With MACE-MPA-0 (machine-learned potential), we obtain for cubic SnZrBa₂O₆ [Fm3̄m, cubic] a volume of the unit cell (Z = 4) of 600.0 Å³ and a volume per atom of 15.00 Å³.

Calculations on orthorhombic PbTlI₃ [Cmcm, orthorhombic] with DFT-LDA yield a unit-cell volume of 753.3 Å³ and a number of atoms in the cell of 20.

With DFT-LDA, we obtain for SnTiI8 [P2] a unit cell volume (10 atoms) of 357.9 Å³.

With DFT (r2SCAN), we obtain for MnRh2Cu [P4/mmm] a cell volume V of 52.64 Å³, a number of formula units Z of 1 and a volume per atom of 13.16 Å³.

With DFT (r2SCAN), we obtain for triclinic Hf₃Sc₄O₁₂ [P1̄, triclinic] a volume of the unit cell (Z = 1) of 220.8 Å³.

With PET-OMat-S (machine-learned potential), we obtain for monoclinic Ni₃PtSi₄ [Pm, monoclinic] a cell volume of 103.7 Å³ and a number of atoms in the cell of 8.

With DFT (r2SCAN), we obtain for PtAg5 [P-62m] a volume of the conventional unit cell of 101.3 Å³ and a number of formula units Z of 1.

With hybrid DFT (HSE06), we obtain for AgInS2 [Pna21] a volume of the conventional unit cell (Z = 4) of 397.3 Å³.

Calculations on tetragonal NbHfPb₂O₆ [P4mm, tetragonal] with DFT (PBE) yield a unit cell volume of 142.1 Å³, a number of formula units Z of 1 and a volume per atom of 14.21 Å³.

With DFT (r2SCAN), we obtain for MnRh5Pd2 [I4/mmm] a volume of the conventional unit cell (Z = 2) of 223.8 Å³ and a volume per atom of 13.99 Å³.

With DFT (r2SCAN), we obtain for orthorhombic K₂C₂O₄ [Pbam, orthorhombic] a unit-cell volume of 226.9 Å³, a number of formula units Z of 2 and a volume per atom of 14.18 Å³.

Calculations on orthorhombic FeLa₃O₆ [Cmc2₁, orthorhombic] with r2SCAN+U yield a volume of the unit cell of 635.6 Å³, a number of atoms in the cell of 40 and a volume per atom of 15.89 Å³.

Calculations on rhombohedral In₃Se₄ [R3̄m, rhombohedral] with r2SCAN+rVV10 yield a conventional cell volume (hexagonal axes) of 1671 Å³ and a number of formula units Z of 9.

Calculations on cubic Ga₄P₃N [Pm3̄m, cubic] with DFT (r2SCAN) yield a unit cell volume (Z = 1) of 120.9 Å³.

Calculations on tetragonal ordered ZnSe₀.₂₅Te₀.₇₅ [I4̄2m, tetragonal] with DFT-LDA yield a unit cell volume (16 atoms) of 410.4 Å³.

Calculations on orthorhombic CdInTlGeSe₄ [I222, orthorhombic] with PET-MAD-S 1.6 (machine-learned potential) yield a volume of the conventional unit cell of 439.3 Å³, a number of formula units Z of 2 and a volume per atom of 27.46 Å³.